| Crystal | Symmetry | Case | Functional | Result |
|---|---|---|---|---|
| K4Ac3BiO8 | R-3m | - | r²SCAN | E_f -2.43 eV atom⁻¹ |
| VI2Br | Amm2 | - | r2SCAN+U+rVV10 | T_MFA 61 K; Θ_CW 10 K; magnon energy bandwidth 25 meV; maximum magnon velocity v_max 8.2 km s⁻¹ |
| gamma-Y2Si2O7 | P21/c | interstitial H, in the growth that favours it most | r2SCAN with HSE06 band edges | charge-state +1 formation energy (E_F at the VB maximum) -1.97 eV; charge-state 0 formation energy (E_F at the VB maximum) 3.19 eV; charge-state -1 formation energy (E_F at the VB maximum) 6.50 eV |
| TaTi4C5 | I4/m | (001) face, 4.3 Å film | PET-OMat-S (machine-learned potential) | E_surf 1.67 J/m² |
| ScNbO4 | I4_1md | - | r²SCAN | E_f -3.32 eV atom⁻¹ |
| ThFe2B2 | Fddd | double counting: fixed, bands: pbesol, kelvin: 600 | PBEsol+DMFT at 600 K with a fixed double counting | share of the density of states projected onto magnetic ions at the poorer gap edge in dynamical mean-field theory (0 if there is no gap or a wide band sets it) 0.00 % |
| Ba3HfZr2As6 | C2/m | - | r²SCAN | θ_D^el 285.9 K |
| ordered CaGa0.25Al0.75 | Pmm2 | - | r²SCAN | DOS at the Fermi level 0.44 per eV per atom |
| Ba3LaSn2O9 | P-3m1 | - | r²SCAN | E_f -2.58 eV atom⁻¹ |
| SrAg6F8 | R-3 | - | r²SCAN | high-frequency dielectric constant 3.39; vibrational part of the static dielectric constant 6.76; refr. index 1.84; double refraction 0.004; electronic zero-frequency reflectivity R(0) 0.088; electronic polarizability α_e 24.8 Å³ per formula unit |
| Sc3Te2S2 | C2/m | (31-1) face | r2SCAN+rVV10 | E_vac − E_F 4.10 eV |
| Cr2Se3 | R-3c | - | r²SCAN | effective density of states for holes at T = 300 K 2.7e+18 per cm³; energy offset ΔE to the next same-spin valence band 0.42 eV; energy offset to the valence-band maximum of the other spin channel 0.30 eV |
| La5MgGa4 | P4/mmm | - | r²SCAN | La 5d partial density of states at the Fermi level per eV per La atom 0.74; La 4f partial density of states at the Fermi level per eV per La atom 0.11; Ga 4s partial density of states at the Fermi level per eV per Ga atom 0.040; Ga 4p partial density of states at the Fermi level per eV per Ga atom 0.36 |
| LaYPtAg | F-43m | - | r²SCAN | average partial charge on lanthanum by Bader partitioning 1.42 e; average partial charge on yttrium by Bader partitioning 1.67 e; average partial charge on platinum by Bader partitioning -2.00 e; average partial charge on silver by Bader partitioning -1.10 e |
| ZrNi2Ga/6H-SiC (0001) Schottky junction | - | - | r²SCAN | interfacial energy per unit area (γ_int) 1.43 J/m² |
| Ti4MnCo | P4/mmm | - | r²SCAN | net magnetization 0.65 μB per atom |